DFT results

When MgCd3S4 in R-3m is calculated with PBEsol, the conventional cell volume (hexagonal axes) is 460.4 Å³ and the number of formula units Z is 3.
When Li5MgSi2 in P-4m2 is calculated with r2SCAN, the cell volume V is 122.5 Å³ and the number of atoms in the cell is 8.
When Ga2GeTe in P-4m2 is calculated with r²SCAN+rVV10, the unit cell volume (Z = 1) is 104.4 Å³ and the volume per atom is 26.10 Å³.
We ran r²SCAN+rVV10 on La9In3C2 in P-3m1 and found that its volume of the conventional unit cell is 413.1 Å³ and its number of formula units Z is 1.